Computed values

According to r2SCAN meta-GGA, VIrRh (P63/mmc) has a unit-cell volume of 82.00 Å³ and a number of atoms in the cell of 6. According to HSE06+D3, ScSbS3 (P21/m) has a unit-cell volume (Z = 2) of 234.8 Å³.